DFT results

| compound | space group | functional | remark | result |
|---|---|---|---|---|
| Br2I4K2Zr | I4/m | DFT (LDA) | without LO-TO splitting | highest-frequency Γ mode without LO–TO splitting 241 cm⁻¹ |
| cesium mercury gold sulfide CsHgAuS2 | Cmme | r²SCAN+rVV10 | - | me* (DOS) 0.62 mₑ; electron effective density of states (Nc) at 300 K 1.2e+19 per cm³; E_CB2 − E_CB1 0.17 eV; hole mass 0.81 mₑ; mdh* 1.1 mₑ; hole effective density of states (Nv) at 300 K 3.1e+19 per cm³ |
| ordered Mg0.75Hg0.25Se | P-43m | r²SCAN+rVV10 | - | bulk modulus K 51 GPa |
| manganese germanide Mn2Ge | P-62m | DFT-r2SCAN | - | CIE 1976 lightness 79; CIE 1976 a* coordinate 2; b* coordinate in CIELAB colour space 5; C* (CIELAB color) 6 |